First-principles data

At the DFT-r2SCAN level, PtIn6Si2O9 in Fm-3m (at 600 K) shows a median mean free path (MFP) of heat-conducting phonons of 13 nm, a median group velocity of heat-carrying phonons of 2.7 km s⁻¹ and a median phonon scattering time for heat-carrying modes of 4.3 ps.
According to DFT-r2SCAN, YLu7O12 in I2_12_12_1 (at 600 K) has a median mean free path (MFP) of heat-conducting phonons of 68 nm, a median group velocity of heat-carrying phonons of 2.6 km s⁻¹ and a median phonon scattering time for heat-carrying modes of 23 ps.
According to DFT-r2SCAN, RuMgO4 in P2_1/c (at 300 K) has a median mean free path (MFP) of heat-conducting phonons of 17 nm, a median group velocity of heat-carrying phonons of 3.9 km s⁻¹ and a median phonon scattering time for heat-carrying modes of 3.9 ps.
At the DFT-r2SCAN level, Bi2HoO4Br in P4/mmm (at 600 K) shows a median mean free path (MFP) of heat-conducting phonons of 15 nm, a median group velocity of heat-carrying phonons of 2.1 km s⁻¹ and a median phonon scattering time for heat-carrying modes of 6.8 ps.